Within DFT (PBEsol), NaCl-type LaS is found to have a unit-cell volume of 195.7 Å³ and a number of formula units Z of 4.
Al2YB2N5 (Imm2) was studied in HSE06 hybrid DFT, where its unit cell volume equals 187.9 Å³, its number of atoms in the cell equals 20 and its volume per atom equals 9.394 Å³.
Cr3Si-type HgTi3 was studied in r2SCAN meta-GGA, where its unit cell volume (Z = 2) equals 138.9 Å³.
CuZrF6 (I4/mmm) was studied in DFT (PBE), where its cell volume V equals 272.0 Å³ and its number of atoms in the cell equals 16.
Within r2SCAN+D4, H5IO3 (P21) is found to have a cell volume V of 207.7 Å³ and a number of atoms in the cell of 18.
Within r2SCANh, BaTe3 (P-421m) is found to have a volume of the conventional unit cell (Z = 2) of 289.7 Å³.
Within r2SCAN+rVV10, ScH (F-43m) is found to have a conventional cell volume of 105.9 Å³ and a number of atoms in the cell of 8.
Within vdW-DF2, Mg3RbCs2H9 (R-3m) is found to have a conventional cell volume (hexagonal axes, 45 atoms) of 751.5 Å³ and a volume per atom of 16.70 Å³.
Within r2SCAN+U, BaSr2VF8 (P2/m) is found to have a volume of the unit cell of 190.9 Å³, a number of atoms in the cell of 12 and a volume per atom of 15.91 Å³.
Within PBEsol+D3, KS (Immm) is found to have a volume of the conventional unit cell (8 atoms) of 246.0 Å³.
MgPt5Sn (P4/mmm) was studied in PET-OMat-S (machine-learned potential), where its conventional cell volume equals 122.0 Å³ and its number of atoms in the cell equals 7.
Within DFT-LDA, Ga4NP3 (P3m1) is found to have a conventional cell volume (8 atoms) of 142.4 Å³.